Al1 Hf4 Ru1 (space group I422) by mBEEF → density of states within about 0.2 eV of the Fermi level 0.949 states/eV per atom